Calculated properties

[DFT-r2SCAN] KDyC₂O₆ (111̄) surface [C2/c, no. 15], outermost layer O (out of CO₂), subsurface CO (out of CO₂) and K: surface energy per unit area = 0.64 J/m^2
[DFT-r2SCAN] La₃As₂Cl (103) surface [Immm, no. 71]: surface energy per unit area = 0.64 J/m^2
[r2SCAN+rVV10] Sc₂TeS₂ (010) surface [Immm, no. 71]: surface energy per unit area = 0.54 J/m^2
[DFT-r2SCAN] Bi₂Ba₅O₂ (102) surface [P4/mmm, no. 123]: surface energy per unit area = 0.48 J/m^2
[DFT-r2SCAN] CrTiC₂ (101̄0) surface [P6₃/mmc, no. 194]: surface energy per unit area = 2.08 J/m^2
[r2SCAN+rVV10] NbXe8I7F56 [I4], (110) surface: surface energy per unit area = 0.16 J/m^2
[DFT-r2SCAN] HfY₂O₅ (100) surface [Cmcm, no. 63]: surface energy per unit area = 0.97 J/m^2
[r2SCAN+U] Cu2Pa4O11 [C2/c], (11-1) surface: surface energy per unit area = 0.90 J/m^2
[DFT-r2SCAN] PtRuZrHfSb₂ (011) surface [Pmm2, no. 25] (remark: may be polar): surface energy per unit area = 1.70 J/m^2
[DFT-PBEsol] Ir₈Hf (100) surface [I4/mmm, no. 139], 8.2 Å thick: surface energy per unit area = 3.30 J/m^2
[DFT-r2SCAN] Eu3Pd4As4 [Pmmm], (001) surface, ending in half a plane of Eu over As: surface energy per unit area = 1.03 J/m^2
[DFT-r2SCAN] ordered In₀.₇₅Al₀.₂₅N (313̄) surface [Cm, no. 8]: surface energy per unit area = 1.57 J/m^2
[MS-PBEl] Nb₂ScO₆ (010) surface [P2₁/c, no. 14], 9.5 Å thick (remark: doubtful: it includes the strain energy of another functional's geometry): surface energy per unit area = 0.67 J/m^2
[DFT-r2SCAN] Hf₆Ga₁₂ScLa₆Ca₆SbO₄₈ (022̄1) surface [R3̄, no. 148]: surface energy per unit area = 1.36 J/m^2
[r2SCAN+D3(BJ)-ATM] Ba4N2HBr [R-3m], (11-20) surface, 4.0 Å film: surface energy per unit area = 0.36 J/m^2
[r2SCAN+SOC] TiVMo2N4 [P3m1], (11-20) surface, 7.0 Å film (remark: doubtful: it includes the strain energy of another functional's geometry): surface energy per unit area = 2.57 J/m^2
[DFT-r2SCAN] CuFe₄Hf₅ (101) surface [P4/mmm, no. 123], 6.1 Å thick: surface energy per unit area = 2.81 J/m^2
[DFT-r2SCAN] Ba5Si3 [P4/ncc], (112) surface, ending in Ba over Ba and Ba: surface energy per unit area = 0.46 J/m^2
[DFT (LDA)] IrIn [C2/m], (100) surface, 12.0 Å film (remark: doubtful: it includes the strain energy of another functional's geometry): surface energy per unit area = 2.00 J/m^2
[DFT-r2SCAN] SnGa₄C₄ (101̄1) surface [P6₃mc, no. 186] (remark: may be polar): surface energy per unit area = 1.52 J/m^2
[r2SCAN+rVV10] Cd₂Mg₂TeSe₃ (301̄) surface [C2, no. 5], outermost layer Cd2Mg2TeSe3, subsurface Cd2Mg2TeSe3: surface energy per unit area = 0.52 J/m^2
[r2SCAN+rVV10] AsS2 [P21], (12-1) surface: surface energy per unit area = 0.24 J/m^2
[DFT-r2SCAN] cubic antiperovskite Mg₃PN (210) surface: surface energy per unit area = 1.42 J/m^2
[DFT-r2SCAN] BiTa2O6F [Imma], (010) surface (remark: perhaps lowered by a distortion): surface energy per unit area = 0.76 J/m^2